compound	symmetry	functional	onset of direct absorption at 1 per μm [eV]	calculated onset above band gap [eV]	onset of direct absorption at 10 per μm [eV]	direct absorption at 589 nm [per μm]	efficiency of an ideal solar cell 0.5 μm thick by direct absorption [%]
FeYSr$_3$O$_6$	R$\bar{3}$c	r²SCAN+U shifted to the HSE06 gap	3.67	0.25	4.11	0.00	0.8
MgRa$_2$B$_6$O$_{12}$	R$\bar{3}$	r²SCAN shifted to the HSE06 gap	7.35	0.53	8.25	0.00	0.0
TiRb$_3$F$_7$	P4/mbm	r²SCAN shifted to the HSE06 gap	5.34	0.05	7.42	0.00	0.0
CrAl$_{19}$O$_{30}$	P1	r²SCAN+U shifted to the HSE06 gap	5.92	0.21	7.22	0.00	0.0
Eu$_2$GeI$_6$	P$\bar{3}$1m	r²SCAN+rVV10 shifted to the HSE06 gap	3.10	0.11	3.51	0.00	3.3
Cs$_5$AtBr$_4$	Immm	r²SCAN+rVV10 shifted to the HSE06 gap	4.71	0.20	5.50	0.00	0.0
ZnSrOS	P2$_1$2$_1$2$_1$	r²SCAN shifted to the HSE06 gap	4.01	0.04	4.85	0.00	0.0
monoclinic RbLi₂I₃O₉	P2₁/c	r²SCAN shifted to the HSE06 gap	5.33	0.05	5.47	0.00	0.0
SbP$_5$O$_{14}$	Pnma	r²SCAN shifted to the HSE06 gap	6.43	0.10	6.43	0.00	0.0
MgTe6O13	R-3	r²SCAN shifted to the HSE06 gap	4.36	0.11	4.39	0.00	0.0
C17H15NO2S	P-1	r²SCAN+rVV10 shifted to the HSE06 gap	3.78	0.08	4.55	0.00	0.3
PuHIBr	R3m	r²SCAN+rVV10 shifted to the HSE06 gap	3.07	0.24	3.09	0.00	3.0
C15H14Br2N2O3	P-1	r²SCAN+rVV10 shifted to the HSE06 gap	3.32	0.04	3.37	0.00	2.1
HfNa$_4$Te$_4$	I$\bar{4}$2m	r²SCAN+rVV10 shifted to the HSE06 gap	3.15	0.27	3.37	0.00	2.9
AgGeH$_2$F$_8$	P$\bar{1}$	r²SCAN+rVV10 shifted to the HSE06 gap	3.21	0.12	3.48	0.00	2.0
C$_7$H$_8$Br$_2$Pd	Pnma	r²SCAN+rVV10 shifted to the HSE06 gap	3.23	0.11	3.49	0.00	2.6